Formula; Theory; Remark; Result
a-Ti₀.₉Sc₀.₁O₁.₉₅/monolayer WSe₂; r²SCAN with hybrid band edges; "a learned potential made the glass; this method failed its lab check"; valence-band offset ΔEv (barrier for holes) 3.301 eV
Fm-3m LaSe(100) on I23 Bi12SiO20(100); r²SCAN+rVV10 with HSE06 band edges; this method failed a lab check: a barrier's change between two metals on one substrate; p-type Schottky barrier 3.13 eV
AgCo on top of a-Al₂O₃; r²SCAN with HSE06 band edges; "a learned potential made the glass; doubtful"; p-type Schottky barrier 4.285 eV
crystalline Zr3AlN4 on amorphous Al2O3; r²SCAN with HSE06 band edges; "a learned potential made the glass; doubtful"; p-type Schottky barrier 3.104 eV
CdZr on top of a-Al₂O₃; r²SCAN with HSE06 band edges; "a learned potential made the glass; doubtful"; p-type Schottky barrier 4.558 eV
CuFe on top of a-HfO₂; r²SCAN with HSE06 band edges; "a learned potential made the glass; doubtful"; p-type Schottky barrier 3.839 eV
OsPt on top of a-SiO₂; r²SCAN with HSE06 band edges; "a learned potential made the glass; doubtful"; p-type Schottky barrier 4.51 eV
monolayer PbI2 on TiC(100); r²SCAN+rVV10 with HSE06 band edges; this method failed a lab check: a barrier's change between two contacts, against spectra; p-type Schottky barrier 2.262 eV
crystalline TaC on top of a-HfO₂, with 4.5 O/nm² at the interface; r²SCAN with HSE06 band edges; "a learned potential made the glass; doubtful"; p-type Schottky barrier 2.528 eV
Ta3Sr on amorphous ZrO2; r²SCAN with HSE06 band edges; "a learned potential made the glass; doubtful"; p-type Schottky barrier 4.342 eV
HfPt on top of a-ZrO₂; r²SCAN with HSE06 band edges; "a learned potential made the glass; doubtful"; p-type Schottky barrier 4.16 eV
crystalline Tc on top of a-ZrO₂, with 7 O/nm² at the interface; r²SCAN with HSE06 band edges; "a learned potential made the glass; doubtful"; p-type Schottky barrier 3.048 eV
crystalline Zr₃Mo on top of a-HfO₂, with 2 O/nm² at the interface; r²SCAN with HSE06 band edges; "a learned potential made the glass; doubtful"; p-type Schottky barrier 4.446 eV
SnS(100) (Pnma) with a Ni₃C(011̄2) (R3̄c) overlayer; r²SCAN+rVV10 with HSE06 band edges; this method failed a lab check: a barrier's change between two metals on one substrate; p-type Schottky barrier 0.92 eV
NbPt on top of a-Al₂O₃; r²SCAN with HSE06 band edges; "a learned potential made the glass; doubtful"; p-type Schottky barrier 3.96 eV
crystalline Mo3ZrC4 on amorphous HfSiO4 with 4.5 O/nm² between them; r²SCAN with HSE06 band edges; "a learned potential made the glass; doubtful"; p-type Schottky barrier 4.178 eV